First-principles data

Formula; Space group; System; Theory; Remark; Result
monoclinic zirconia; P2_1/c; Ca–H defect pair (Ca_Zr–H_i); r²SCAN; -; metastable transition level above valence band (-2/-3) 2.17 eV
beta-silicon nitride; -; Ge–Si defect pair (Ge_Si–Si_N); HSE06; "Ge_Si–Si_N(+1) can rearrange into a lower defect; the host may rearrange around Ge_Si–Si_N(+1); Ge_Si–Si_N(0) can rearrange into a lower defect; Ge_Si–Si_N can rearrange into a lower defect"; "metastable transition level above valence band (+1/0) 2.56 eV; metastable transition level below conduction band (+1/0) 3.21 eV"